DFT results

[PET-MAD-S 1.6 (machine-learned potential)] antifluorite magnesium plumbide: conventional cell volume (Z = 4) = 320.1 Å³
[r²SCAN] LiHgBi (F-43m): volume of the unit cell = 317.3 Å³, number of atoms in the cell = 12, volume per atom = 26.44 Å³
[PBEsol] ordered Cs0.5K0.5NaSe (P4mm): conventional cell volume = 183.9 Å³, number of atoms in the cell = 6
[r²SCAN] Zr2Nb2Cu (I4/mmm): conventional cell volume = 186.8 Å³, number of atoms in the cell = 10
[HSE06+D3] Cd2Ga2S5 (C2): cell volume = 403.9 Å³, number of formula units Z = 2, volume per atom = 22.44 Å³
[PBEsol] ScRuGa (Cmcm): cell volume V = 195.9 Å³, number of formula units Z = 4
[r²SCAN] mercuric sulfide (P3m1): unit-cell volume = 1047 Å³, number of formula units Z = 20
[r2SCAN+U] manganese monoxide (Pca2_1): unit cell volume (24 atoms) = 327.6 Å³
[r²SCAN] La2MgMnC (P4/mmm): volume of the unit cell = 118.5 Å³, number of atoms in the cell = 5
[r2SCAN+rVV10] Hg3GaF6 (R-3m): unit-cell volume (hexagonal axes, 60 atoms) = 1045 Å³
[r²SCAN] AcHg2 (P6/mmm): cell volume = 87.51 Å³, number of formula units Z = 1
[EAM (force field)] Al6AgAu (P4/mmm): cell volume = 134.2 Å³, number of atoms in the cell = 8
[r²SCAN] Nb4O9 (P4/m): unit cell volume (Z = 4) = 833.0 Å³
[r²SCAN] WMoO6 (Cmm2): volume of the unit cell = 450.5 Å³, number of formula units Z = 4, volume per atom = 14.08 Å³
[BLYP] BaLaAg2Zn2 (P-3m1): cell volume V (6 atoms) = 168.5 Å³
[MACE-MPA-0 (machine-learned potential)] CaSc2TiP4 (P2/m): cell volume = 152.3 Å³, number of formula units Z = 1, volume per atom = 19.04 Å³
[r²SCAN] CoI2O6 (P2_1): unit-cell volume = 264.9 Å³, number of formula units Z = 2
[r2SCAN+rVV10] PdGeS4 (P2/m): unit cell volume (Z = 1) = 118.1 Å³, volume per atom = 19.68 Å³
[r²SCAN] Na4FeO3 (Cmc2_1): conventional cell volume = 508.5 Å³, number of formula units Z = 4
[r2SCAN+rVV10] bismuth niobate (Pbcn): unit cell volume = 336.7 Å³, number of atoms in the cell = 24
[r2SCAN+rVV10] AlIn3N3As (Pm): unit cell volume (Z = 1) = 132.3 Å³
[rigid-ion Morse (force field)] SnGe2SiO8 (Pm): unit cell volume = 116.7 Å³, number of formula units Z = 1
[PBE+SOC] manganese metal (Fm-3m): cell volume = 43.13 Å³, number of atoms in the cell = 4
[r²SCAN] ScAlGa2O6 (Cm): cell volume V = 206.8 Å³, number of atoms in the cell = 20
[r²SCAN] FeCoB2 (Pmn21): volume of the conventional unit cell = 62.63 Å³, number of atoms in the cell = 8, volume per atom = 7.829 Å³
[r²SCAN] GaSc2Al3N6 (Amm2): unit cell volume = 231.4 Å³, number of formula units Z = 2, volume per atom = 9.642 Å³
[SevenNet-0 (machine-learned potential)] Ta2HfB6 (P6/mmm): cell volume V = 85.33 Å³, number of atoms in the cell = 9
[r²SCAN] CoPt3 (P63/mmc): cell volume (8 atoms) = 116.2 Å³, volume per atom = 14.53 Å³
[r²SCAN] TiFe4Si3 (P4/mmm): volume of the unit cell = 85.52 Å³, number of atoms in the cell = 8
[MACE-MPA-0 (machine-learned potential)] Hf2TaVSi4 (Pmm2): conventional cell volume (Z = 1) = 127.7 Å³
[PBEsol] Ge7Si5 (Cm): unit cell volume = 519.8 Å³, number of atoms in the cell = 24
[r2SCAN+U] AgMg2NiFe2O4(BO3)2 (Pbam): unit-cell volume = 356.8 Å³, number of atoms in the cell = 36